Calculated properties

r²SCAN run on CuAg24Sn7 [Imm2], dilute Cu solute (remark: with the Cu on Ag) finished: heat of solution of the dopant = 0.34 eV, heat of solution of the dopant at saturation = 0.34 eV, change of volume by one atom of the dopant = -5.8 Å³, binding energy of the dopant with a vacancy = 0.03 eV
PET-MAD-S 1.6 (machine-learned potential) run on Ga4BPAs4 [Imm2, #44] finished: formation energy = -0.28 eV/atom
r²SCAN run on Ni4CuSi [C2/m] finished: absorption of a small sphere in water (400 to 700 nm) = 21 μm²/μm³, absorption of a small sphere in water (700 to 1350 nm) = 4.7 μm²/μm³
r²SCAN run on TaRh2Cu [Fm-3m, #225] finished: plasma frequency = 3.47 eV, rms Fermi velocity = 5.21 ×10⁵ m/s, resistivity times mean free path = 23.4 ×10⁻¹⁶ Ω m²
r²SCAN run on ThFe3Ni2 [P6/mmm, #191] finished: magnetisation μ0M in r2SCAN = 1.05 T, self-consistent anisotropy field in r2SCAN = -5.9 T, self-consistent bound on the energy product in r2SCAN = 0 kJ/m³, self-consistent magnetic hardness κ in r2SCAN = 0.00
r²SCAN run on scheelite-type KIO4 finished: electrons per atom (filled shells, K 3p) = 6.0, band centre from the valence band top (filled shells, K 3p) = -9.92 eV, electrons per atom (filled shells, I 5p) = 1.6, band centre from the valence band top (filled shells, I 5p) = -4.49 eV, electrons per atom (filled shells, O 2p) = 4.9, band centre from the valence band top (filled shells, O 2p) = -1.41 eV
r2SCAN, from the optical spectrum run on LiMgZnNb3N6 [C2, #5] finished: plasma energy of the free electrons = 4.04 eV
HSE03 run on KCuO [Cmcm] finished: elastic Debye temperature = 197.3 K
r2SCAN+U run on Li4CoF7 [Imm2, #44] finished: hole mass (along c) = 18 m_e, hole mass (along b) = 37 m_e, hole mass (along a) = 37 m_e
r²SCAN run on SnSiP3 [Pnma, #62] finished: rms displacement at 298 K (P, a) = 0.093 Å, rms displacement at 298 K (P, b) = 0.086 Å, rms displacement at 298 K (P, c) = 0.094 Å
r²SCAN run on Y4ScCu5 [P4/mmm, #123] finished: reflectance (450 nm) = 33 %, reflectance (550 nm) = 39 %, reflectance (633 nm) = 47 %, reflectance (650 nm) = 53 %
r²SCAN run on Ni3ZnGa3 [R-3m, #166] finished: unscreened plasma energy of free electrons = 6.69 eV, lowest plasmon = 14.75 eV, plasmonic quality −ε1/ε2 at 633 nm = 0.37, sunlight absorbed by an opaque piece = 35 %, daylight through a 10 nm film = 41 %, width of hyperbolic range = 0.00 eV
GGA-PBEsol run on ordered Mg0.5Zn0.5O [R3m, #160] finished: lattice constant a = 3.229 Å, lattice constant c = 31.50 Å, density = 4.264 g/cm³, mean distance to the nearest neighbour = 1.971 Å, shortest distance from Zn to its first shell of neighbours = 1.969 Å, longest distance from Zn to its first shell of neighbours = 1.980 Å
r2SCAN+U run on NiSbF5 [P-1, #2] finished: isochoric specific heat at 298 K = 0.542 J/(g K)
r2SCAN with HSE06 band edges run on Ga7BN8 [Cm, #8], native nitrogen interstitial (remark: further charges may be stable) finished: transition level above valence band (0/-1) = 2.45 eV, transition level below conduction band (0/-1) = 0.94 eV, transition level above valence band (-1/-3) = 3.15 eV
r²SCAN run on Ag2Al2SeS3 [C2, #5] finished: density = 4.206 g/cm³, mean distance to the nearest neighbour = 2.348 Å, lattice constant a = 11.92 Å, lattice constant b = 5.741 Å, lattice constant c = 5.841 Å, β of the conventional cell = 118.5 °